Formula, Space group, Functional, Remark, Formation energy from the elements [eV/atom]
Al6B, P-3m1, DFT (r2SCAN), -, 0.01
La2Rh3Ag, R-3m, PET-MAD-S 1.6 (machine-learned potential), -, -0.55
Lu2O2(SO4), C2/c, DFT (r2SCAN), -, -2.89
La6Ir3P, P2_1/m, DFT (r2SCAN), -, -0.91
C13H14Cl2F6N3P, P-1, r²SCAN+rVV10, -, -0.60
Sn3O4F4, P2/c, r²SCAN+rVV10, -, -2.24
CaNiSi2, Cmcm, DFT (PBEsol), -, -0.66
Zr2PtCo3Si4, P-4m2, DFT (LDA), doubtful: it includes the strain energy of another functional's geometry, -0.93